Formula; Method; Remark; Result
P4̄m2 AlGaAs₂(001) [zincblende (100)]/F4̄3m BeTe(100), coincidence cell 2; r²SCAN+rVV10; -; "interfacial work of separation 1.91 J m-2; shortest nearest-neighbour distance across the interface 2.26 Å; potential step due to the interface dipole -0.277 eV"
Fm-3m Au(110) on F-43m CuBr(110); r²SCAN+rVV10; this method failed a lab check: work of separation; interfacial work of separation 0.942 J m-2
MoC(101̄1)–Cu₃Au(111) interface; r²SCAN+rVV10; -; "interfacial work of separation 2.99 J m-2; adhesion work (no more than twice the surface energy of the metal) 2.99 J m-2; contact angle (CA) 33 °; interfacial spacing d 2.09 Å"
Im-3m Ta(110) on Pm-3m LaAlO3(110); r²SCAN+rVV10; this method failed a lab check: work of separation; interfacial work of separation 2.22 J m-2
P2₁/c MoO₂(101̄)/R3̄m LiCoO₂(0001); r²SCAN+rVV10; this method failed a lab check: work of separation; interfacial work of separation 1.11 J m-2
I-42d CdSiAs2(110) on I-42d AgInS2(110), fit 3; r²SCAN+rVV10; -; "interfacial work of separation 0.78 J m-2; smallest atom-to-atom distance between the two slabs 2.13 Å; interface dipole barrier -0.40 eV"
Fm3̄m La(111)/Fm3̄m CaF₂(111); r²SCAN+rVV10; this method failed a lab check: work of separation; interfacial work of separation 0.859 J m-2
La₂SiO₅(100)–Pb(111) interface; r²SCAN+rVV10; this method failed a lab check: a work of adhesion's change between two substrates; "interfacial work of separation 0.61 J m-2; adhesion work (no more than twice the surface energy of the metal) 0.61 J m-2; contact angle (CA) 72 °"